Calculated properties

## half-Heusler MgPdSb in F-43m, (111) surface plane
r²SCAN results
surface energy γ: 0.90 J/m^2

## TmPt2Si2 in I4/mmm, (102) surface
r²SCAN results
surface energy γ: 1.33 J/m^2

## GaTaC2 in R3m, (11-20) surface plane, thickness t = 5.2 Å
PBE results
surface energy γ: 2.02 J/m^2

## FeB-type hafnium monosilicide, (001) surface plane, thickness t = 10.4 Å
r²SCAN results
remark: doubtful: it includes the strain energy of another functional's geometry
surface energy γ: 2.50 J/m^2

## Ti3CN2 in P-3m1, (10-10) surface plane, thickness t = 10.5 Å
PBEsol results
remark: doubtful: it includes the strain energy of another functional's geometry
surface energy γ: 3.44 J/m^2

## TaPbSe2 in P-6m2, (11-20) surface, 8.5 Å film
LDA results
surface energy γ: 1.09 J/m^2

## Li3Pt2 in R-3m, (0001) surface plane
PBE results
surface energy γ: 0.59 J/m^2

## Pt4Pd in C2/m, (100) surface plane, thickness t = 8.0 Å
PBEsol results
surface energy γ: 2.18 J/m^2

## VWCN in R3m, (11-20) surface plane, thickness t = 9.0 Å
MACE-MPA-0 (machine-learned potential) results
surface energy γ: 1.99 J/m^2

## 2H-AgCoO2 in P63/mmc, (11-20) surface, 5.8 Å film
r²SCAN results
remark: doubtful: it includes the strain energy of another functional's geometry
surface energy γ: 1.62 J/m^2

## C15 Laves phase BaRh2, (111) surface plane
PBE results
surface energy γ: 0.73 J/m^2

## 2H-PbI2 in P-3m1, (10-13) surface
r2SCAN+rVV10 results
surface energy γ: 0.21 J/m^2

## MgZnO2 in Cm, (010) surface plane, thickness t = 8.1 Å
PBE results
remark: doubtful: it includes the strain energy of another functional's geometry
surface energy γ: 1.24 J/m^2

## Ir2SiB2 in I4/mmm, (103) surface
PBE results
surface energy γ: 1.11 J/m^2

## stishovite (silica), (110) surface plane, thickness t = 12.0 Å
PBE results
surface energy γ: 1.00 J/m^2
measured: SiO2 (phase not stated): mean surface energy = 0.287 J/m²

## CsLi2Pt6 in P-62m, (0001) surface plane, alt. termination
PBE results
surface energy γ: 0.56 J/m^2

## YScN2 in P4/mmm, (110) surface plane, thickness t = 21.3 Å
BLYP results
remark: doubtful: it includes the strain energy of another functional's geometry
surface energy γ: 0.69 J/m^2

## ZrPtSi2 in Pmn21, (100) surface plane, thickness t = 6.1 Å
rev-vdW-DF2 results
remark: doubtful: it includes the strain energy of another functional's geometry
surface energy γ: 1.43 J/m^2

## titanium dioxide(B) in C2/m, (100) surface plane, thickness t = 11.6 Å
Buckingham (force field) results
remark: doubtful: a label or description may not fit the structure that was computed
surface energy γ: 1.78 J/m^2
measured: TiO2 (rutile, P42/mnm): mean surface energy = 2.2 J/m² (calorimetry)

## Ca2RhSi2 in C2/m, (20-1) surface plane
r²SCAN results
surface energy γ: 0.64 J/m^2

## rhombohedral bismuth in R-3m, (0001) surface plane, thickness t = 7.8 Å
PBE results
remark: doubtful: it includes the strain energy of another functional's geometry
surface energy γ: 0.14 J/m^2
measured: Bi (phase not stated): mean surface energy = 0.5 J/m² (513 K)

## Cu2As in P4/nmm, (001) surface plane, thickness t = 11.9 Å
MACE-MPA-0 (machine-learned potential) results
surface energy γ: 0.45 J/m^2

## copper hydride in P63mc, (0001) surface plane
r2SCAN+rVV10 results
remark: may be polar
surface energy γ: 0.74 J/m^2

## CdZnS2 in P3m1, (11-20) surface, 8.0 Å film
CHGNet 0.3.0+D3(BJ) (machine-learned potential) results
surface energy γ: 0.44 J/m^2